First-principles data

cubic ordered Ga0.25Al0.75Sb in P-43m by r2SCAN+rVV10 with the gap of HSE06, with independent particles => k (film, λ = 193 nm) 2.58, real part of the film's complex refractive index at 193 nm 0.96
In3AlSb4 in P-43m by r2SCAN, with independent particles => k (film, λ = 193 nm) 2.27, real part of the film's complex refractive index at 193 nm 0.68